Task: estimate the r²SCAN result for MnCa₂N₃ (C2/c).
Answer: Néel temperature TN 60 K, T_ord (mean field) 181 K, Weiss temperature -181 K, bandwidth of spin-wave excitations 48 meV and highest magnon speed 19 km/s